At the DFT-HSE06 level, a native Y interstitial in Y2OS2 [P2_1/c] shows a trap level E_t − E_v (-/0) of 3.45 eV and a trap depth E_c − E_t (-/0) of 0.13 eV.

At the DFT-HSE06 level, Al on Mg's site in MgHg3S4 [P-43m] (remark: further charges may be stable) shows a trap level E_t − E_v (0/+) of 1.37 eV and a trap depth E_c − E_t (0/+) of 0.00 eV.

At the DFT-HSE06 level, Li substituting for Zn in AgZnVO4 [I-4] (remark: further charges may be stable) shows a trap level E_t − E_v (-/0) of 0.65 eV and a trap depth E_c − E_t (-/0) of 3.12 eV.

According to PBE0, a N–F defect pair (N_{O}–F_{O}) in corundum (Al2O3) (remark: F_O–N_O(+4) may not be converged; the host may rearrange around F_O–N_O(+4)) has a trap level E_t − E_v (3+/4+) of 0.97 eV.

At the DFT-HSE06 level, H at an interstitial site in half-Heusler NbRuSb shows a trap level E_t − E_v (0/+) of 1.02 eV and a trap depth E_c − E_t (0/+) of 0.00 eV.

According to PBE0, a C–B defect pair (C_{N}–B_{N}) in h-BN [P6_3/mmc] (remark: B_N–C_N(+3) may not be converged) has a trap level E_t − E_v (+/3+) of 0.43 eV.

According to DFT-HSE06, Mg on Y's site in YSc2In3Se6 [C2/m] has a trap level E_t − E_v (-/0) of 0.00 eV and a trap depth E_c − E_t (-/0) of 0.73 eV.

According to DD-RSH-CAM, a H-site vacancy in Ba(OH)Br [Pnma] has a trap level E_t − E_v (0/+) of 1.56 eV, a trap depth E_c − E_t (0/+) of 5.98 eV, a trap level E_t − E_v (-/0) of 3.98 eV and a trap depth E_c − E_t (-/0) of 3.56 eV.